Computed values

compound	symmetry	theory	result
PtGeO	Pca2_1, no. 29	MACE-MPA-0 (machine-learned potential)	unit cell volume (12 atoms) 174.9 Å³; volume per atom 14.57 Å³
Au2Cl3F	C2, no. 5	rVV10	cell volume (Z = 2) 276.9 Å³
Cu3FeSe4	P-43m	r2SCAN meta-GGA	unit cell volume 168.8 Å³; number of atoms in the cell 8; volume per atom 21.10 Å³
Ta4Se3S5	Cm, no. 8	r2SCAN+D3(BJ)	cell volume V (24 atoms) 500.2 Å³; volume per atom 20.84 Å³
fcc La	Fm-3m	PET-MAD-S 1.6 (machine-learned potential)	unit cell volume 144.8 Å³; number of atoms in the cell 4; volume per atom 36.21 Å³
ZnAg	P4/nmm, no. 129	rev-vdW-DF2	volume of the unit cell (4 atoms) 63.35 Å³
HfSn3O8	Immm, no. 71	DFT (PBEsol)	cell volume V (24 atoms) 294.3 Å³; volume per atom 12.26 Å³
Li2PdH6	Fm-3m, no. 225	r2SCAN+rVV10	unit cell volume (36 atoms) 291.6 Å³; volume per atom 8.100 Å³
BaMg2P2	Fddd, no. 70	r2SCAN meta-GGA	unit cell volume 1013 Å³; number of atoms in the cell 40
InGaP2	Cmmm, no. 65	DFT-LDA	unit cell volume 375.3 Å³; number of formula units Z 4
stannite Cu2CdSiTe4	I-42m, no. 121	r2SCAN meta-GGA	unit cell volume (Z = 2) 448.0 Å³
ZrPt2S2Te4	P3m1	optPBE-vdW	unit-cell volume (9 atoms) 229.3 Å³